Within r2SCAN + SOC, holes in BaSr2ZrO5 in Immm is found to have a Seebeck coefficient α for a doping density of 1e+18/cm³ at 900 K of 853 μV K⁻¹, a Seebeck coefficient α for a doping density of 1e+19/cm³ at 900 K of 654 μV K⁻¹, a Seebeck coefficient α for a doping density of 1e+20/cm³ at 900 K of 456 μV K⁻¹ and a Seebeck coefficient α for a doping density of 1e+21/cm³ at 900 K of 257 μV K⁻¹.
Within DFT-HSE06, K2CuSbCl6 in P1 is found to have a calculated lowest direct bandgap of 3.21 eV, a calculated E_gap with SO coupling of 2.94 eV and a calculated minimum direct band gap with spin-orbit coupling of 3.11 eV.